First-principles data

Calculations on GaAlNP [P2221] with PBE yield a unit cell volume (8 atoms) of 124.2 Å³ and a volume per atom of 15.53 Å³.
With PET-MAD-S 1.6 (machine-learned potential), we obtain for Lu2SeS [P4/mmm] a cell volume V of 83.02 Å³, a number of atoms in the cell of 4 and a volume per atom of 20.76 Å³.
Calculations on SnWMo2O8 [P-1] with r2SCAN yield a cell volume V of 273.1 Å³ and a number of atoms in the cell of 24.
With rVV10, we obtain for MgHfAs2 [I-42d, tetragonal] a unit cell volume (Z = 4) of 453.8 Å³.